At the isotropic Eliashberg theory in PBEsol level, LiPdGa2 (Fm-3m) shows a superconducting temperature by isotropic Eliashberg theory of 0.3 K.
According to isotropic Eliashberg theory in PBEsol, L12-ordered Au₃Cu has a superconducting temperature by isotropic Eliashberg theory of 0.0 K.
At the isotropic Eliashberg theory in r²SCAN level, AlGeY (P6₃/mmc, #194) shows a superconducting temperature by isotropic Eliashberg theory of 0.0 K.
At the isotropic Eliashberg theory in PBEsol level, AcAu (Pm3̄m, #221) shows a superconducting temperature by isotropic Eliashberg theory of 1.1 K.
At the isotropic Eliashberg theory in PBEsol level, SrCd2Ge2 (I4/mmm) shows a superconducting temperature by isotropic Eliashberg theory of 4.6 K.
At the isotropic Eliashberg theory in PBEsol level, NbS (P6̄m2, #187) shows a superconducting temperature by isotropic Eliashberg theory of 15.6 K.
At the isotropic Eliashberg theory in PBEsol level, IrRhSr (Imma, #74) shows a superconducting temperature by isotropic Eliashberg theory of 12.1 K.
According to isotropic Eliashberg theory in PBEsol, BHRh₂ (P6₃/mmc, #194) has a superconducting temperature by isotropic Eliashberg theory of 0.4 K.